Calculated properties

| compound | space group | theory | remark | result |
|---|---|---|---|---|
| GeNb2Mo2S8 | Cmce | r²SCAN+rVV10 | - | total magnetic moment 0.00 μB/formula unit |
| Rb5O2F | Cmcm | r2SCAN | - | net magnetic moment 0.00 μB per formula unit |
| AgZnAl | P3m1 | r2SCAN | - | magnetic moment 0.00 μB per formula unit |
| Li$_{5}$Ni$_{2}$Mn$_{5}$O$_{12}$ | C2 | r2SCAN | another spin order may be lower | net moment per formula unit 24.0 μB |